First-principles data

According to SevenNet-l3i5 (machine-learned potential), Sc<sub>3</sub>HfSb<sub>2</sub>C<sub>2</sub> (P3m1, #156) has a volume of the unit cell of 144.7 Å³, a number of formula units Z of 1 and a volume per atom of 18.09 Å³.
At the r2SCAN+rVV10 level, Cs3Sm2DySe6 (C2/m) shows a volume of the unit cell of 785.3 Å³ and a number of formula units Z of 2.
According to PET-OMat-S (machine-learned potential), TaIr<sub>3</sub> (P6<sub>3</sub>/mmc, #194) has a volume of the unit cell of 120.8 Å³ and a number of atoms in the cell of 8.
According to MACE-MPA-0 (machine-learned potential), wurtzite HgS (P63mc) has a volume of the unit cell of 108.6 Å³ and a number of formula units Z of 2.
At the PET-MAD-S 1.6 (machine-learned potential) level, Ga<sub>2</sub>AlBP<sub>4</sub> (P3m1, #156) shows a volume of the unit cell of 145.1 Å³ and a number of atoms in the cell of 8.
At the r²SCAN level, hafnium(IV) selenite (Hf(SeO<sub>3</sub>)<sub>2</sub>) (P2<sub>1</sub>/c, #14) shows a volume of the unit cell (18 atoms) of 282.4 Å³ and a volume per atom of 15.69 Å³.
According to GGA-PBE, WC-type vanadium mononitride has a volume of the unit cell of 17.38 Å³ and a number of atoms in the cell of 2.
According to GGA-PBEsol, Fe<sub>3</sub>Co (Pmm2, #25) has a volume of the unit cell (Z = 1) of 39.22 Å³ and a volume per atom of 9.805 Å³.
At the r²SCAN level, V2Pd (C2/m) shows a volume of the unit cell (6 atoms) of 82.43 Å³ and a volume per atom of 13.74 Å³.
According to r²SCAN, YPd<sub>2</sub>Ga<sub>2</sub> (P4/nmm, #129) has a volume of the unit cell of 183.4 Å³, a number of formula units Z of 2 and a volume per atom of 18.34 Å³.
At the GGA-PBE level, Hf<sub>6</sub>CN<sub>5</sub> (P-3m1, #164) shows a volume of the unit cell (12 atoms) of 141.8 Å³.
At the SevenNet-l3i5 (machine-learned potential) level, Mg<sub>3</sub>Rh<sub>2</sub>Zn<sub>4</sub> (C2/m, #12) shows a volume of the unit cell of 277.4 Å³ and a number of atoms in the cell of 18.
At the r²SCAN level, La<sub>8</sub>FePd<sub>2</sub> (C2/m, #12) shows a volume of the unit cell (Z = 2) of 721.2 Å³.
At the r2SCAN+rVV10 level, Cu2MgGeSe4 (I-42m) shows a volume of the unit cell (16 atoms) of 357.1 Å³.
According to PET-OMat-S (machine-learned potential), Sc4IrPtGa2 (R-3m) has a volume of the unit cell (hexagonal axes) of 436.9 Å³, a number of atoms in the cell of 24 and a volume per atom of 18.20 Å³.
According to PET-OMat-S (machine-learned potential), CoPtPdNi (Pmmm, #47) has a volume of the unit cell of 53.20 Å³ and a number of formula units Z of 1.
At the GGA-PBEsol level, MgPbSe<sub>2</sub> (C2/m, #12) shows a volume of the unit cell (16 atoms) of 391.2 Å³ and a volume per atom of 24.45 Å³.
At the r²SCAN level, In<sub>3</sub>NPAs (P3m1, #156) shows a volume of the unit cell of 138.0 Å³ and a number of atoms in the cell of 6.
At the MACE-MPA-0 (machine-learned potential) level, PdIn<sub>3</sub> (Immm, #71) shows a volume of the unit cell (8 atoms) of 187.2 Å³ and a volume per atom of 23.40 Å³.
According to SevenNet-l3i5 (machine-learned potential), CdBeZnHgTe<sub>4</sub> (I-4, #82) has a volume of the unit cell of 496.6 Å³ and a number of atoms in the cell of 16.
At the r²SCAN level, BeHCl (I-4m2, #119) shows a volume of the unit cell of 373.4 Å³ and a number of formula units Z of 8.
According to r2SCAN+D3(BJ), corundum-type rhodium sesquioxide has a volume of the unit cell (hexagonal axes) of 315.0 Å³, a number of formula units Z of 6 and a volume per atom of 10.50 Å³.
At the CHGNet 0.3.0 (machine-learned potential) level, GaAlP2 (P-4m2) shows a volume of the unit cell of 83.61 Å³, a number of formula units Z of 1 and a volume per atom of 20.90 Å³.
At the GGA-PBEsol level, Sr<sub>2</sub>ZrSnO<sub>6</sub> (P2<sub>1</sub>/c, #14) shows a volume of the unit cell of 268.8 Å³ and a number of atoms in the cell of 20.
At the HSE level, MgCd<sub>3</sub>STe<sub>3</sub> (P3m1, #156) shows a volume of the unit cell of 256.6 Å³ and a number of formula units Z of 1.
At the r2SCAN+U level, LiTi<sub>2</sub>O<sub>4</sub> (R-3m, #166) shows a volume of the unit cell (hexagonal axes) of 449.4 Å³ and a number of atoms in the cell of 42.
At the vdW-DF level, GaAlNAs (Cc, #9) shows a volume of the unit cell of 275.3 Å³, a number of formula units Z of 4 and a volume per atom of 17.21 Å³.
According to r2SCAN+rVV10, BaAgPoF (P4/nmm, #129) has a volume of the unit cell (8 atoms) of 204.9 Å³.
According to HISS+SOC, SnPbS<sub>2</sub> (P-3m1, #164) has a volume of the unit cell of 102.5 Å³ and a number of formula units Z of 1.
At the PET-OMAD-S (machine-learned potential) level, NaLi<sub>2</sub>Ta<sub>3</sub>O<sub>6</sub> (Cm, #8) shows a volume of the unit cell (Z = 2) of 241.9 Å³.
At the optB86b-vdW level, monoclinic tungsten violet oxide shows a volume of the unit cell (67 atoms) of 892.4 Å³.
According to SevenNet-0 (machine-learned potential), AlGa3N3As (Cm) has a volume of the unit cell (Z = 2) of 226.9 Å³.